Simulation summary

Compound	Symmetry	Case	Theory	Remark	Result
TiIr2	Cmmm	-	DFT (r2SCAN)	-	wavelength of the dip in R(λ) 720 nm; reflectivity at the bottom of the spectral dip 54 %
glassy Si0.493B0.288N0.219:H (27 at.% H, 2.413 g/cc)	-	-	r2SCAN+rVV10	a learned potential made the glass	cell pressure 6.9 GPa
Ti2RhGa	Cmmm	-	DFT (r2SCAN)	-	Fermi-level DOS projected onto Ti 3d orbitals (per eV per Ti atom) 0.88; Fermi-level DOS projected onto Rh 4d orbitals (per eV per Rh atom) 0.37; Fermi-level DOS projected onto Ga 4s orbitals (per eV per Ga atom) 0.016; Fermi-level DOS projected onto Ga 4p orbitals (per eV per Ga atom) 0.16
Na2InSbI6	R3	-	DFT (PBEsol)	doubtful	average high-frequency dielectric constant 6.716; mean long-wavelength refractive index 2.592
Y5RhAu2	Pbam	-	DFT (r2SCAN)	-	bulk modulus B 72 GPa
CaTiW(PO4)3	Cc	-	r2SCAN+U	-	μ_0M_s 0.048 T
TlBaAsS4	P21/m	-	r2SCAN+rVV10	-	EFG tensor eigenvalue V_zz for Tl -3.30 ×10²¹ V/m²; EFG asymmetry parameter η at the Tl site 0.84; EFG tensor eigenvalue V_zz for Ba -6.84 ×10²¹ V/m²; EFG asymmetry parameter η at the Ba site 0.08; magnitude of e²qQ/h at the Ba site 39.0 MHz; highest NQR transition frequency for Ba 19.5 MHz
TaGaOCl4	C2	sheet, 3 layers	r2SCAN+rVV10	-	energy of cleavage 0.24 J m-2
La5Ru2Sn	I4/mcm	(1 1 0) surface plane, terminated by a half-occupied layer of La4Ru2, with Ru beneath	DFT (r2SCAN)	-	vacuum work function 2.58 eV
Au7Cu2	C2/m	-	BEEF-vdW	-	N(E) within ~0.2 eV of E_F 0.300 states/eV per atom
GaN0.077P0.923	F-43m	random mixed crystal	DFT (r2SCAN)	-	volume 19.4 Å^3/atom
gallium(III) iodide	P21/c	-	r2SCAN shifted to the HSE06 gap with spin–orbit coupling	-	refractive index n (λ → ∞) 2.13; electronic part of the relative permittivity (ε_el) 4.55; index of refraction at 589 nm 2.26; static electronic birefringence 0.029; refractive-index anisotropy at 589 nm 0.037; V-number 11
RbYO2	R-3m	substitutional C impurity at the O site (C_O)	r2SCAN with HSE06 band edges	further charges may be stable	emission linewidth at 300 K for electron capture by the +1 charge state 0.54 eV
TaWCr2C4	C2/m	lattice fixed to that of TaWV2C4	hybrid DFT (HSE06)	-	calculated energy gap 0.00 eV
molybdenum triboride	R-3m	(10-14) surface plane	DFT (PBEsol)	-	specific surface energy 3.41 J m-2
MnN2Se2	P-3m1	+1.5% (0001) biaxial strain	PBEsol+DMFT	-	long-time d-shell moment in the paramagnet (maximum over sites) 3.395 μB; maximum short-time (τ = 0) d-shell moment 3.605 μB
AlB3N3Sb	Cm	-	AM05	doubtful: it includes the strain energy of another functional's geometry	ΔE_f -0.36 eV per atom
BaAl2Te4	P4/nbm	-	r2SCAN and r2SCAN+rVV10	-	frequency of the highest polar LO mode 367 cm⁻¹
Er4Pb2C	I4/mmm	-	DFT (r2SCAN)	-	ρ 10.21 g/cm3; energy relative to competing phases -24 meV per atom; DOS(E_F) 0.06 per eV per atom
Al3GaInN5	Imm2	-	DFT (r2SCAN)	-	static ε_r 117.3
GdMn3V4O12	R-3	-	r2SCAN+U	has imaginary modes; may be too low, without LO-TO splitting	largest phonon frequency in the Brillouin zone 621 cm⁻¹
Rb2TcIBr5	I4mm	-	r2SCAN+rVV10	-	maximum integrated spin magnetization within an atomic sphere 2.21 μB
Y3Ag4ScS8	R-3m	-	r2SCAN+rVV10	-	silver 4d occupation number per atom 9.9; DOS-weighted average of E − E_VBM over occupied Ag 4d states -2.92 eV; yttrium 4d occupation number per atom 1.8; scandium 3d occupation number per atom 1.5; sulfur 3p occupation number per atom 4.9; DOS-weighted average of E − E_VBM over occupied S 3p states -2.74 eV
MgMoSe4	C2/c	-3% (010) biaxial strain	r2SCAN+rVV10	-	frequency of the lowest Γ-point optical mode (negative values denote imaginary frequencies) -50.80 cm⁻¹